Q: What does DFT-r2SCAN give for NiPt8Al2 [C2/m]?
A: The bandgap calculated with spin–orbit coupling (SOC) is 0.00 eV.

Q: What does DFT-r2SCAN give for Ti$_6$NbMn$_2$ [C2/m]?
A: The zz component of the Nb electric-field-gradient tensor in its principal axis system is -5.69 ×10²¹ V/m², the niobium electric field gradient (EFG) asymmetry parameter is 0.27, the Nb quadrupolar coupling constant C$_Q$ (absolute value) is 44.0 MHz, the highest Nb NQR frequency is 7.29 MHz, the zz component of the Mn electric-field-gradient tensor in its principal axis system is 1.31 ×10²¹ V/m² and the manganese electric field gradient (EFG) asymmetry parameter is 0.88.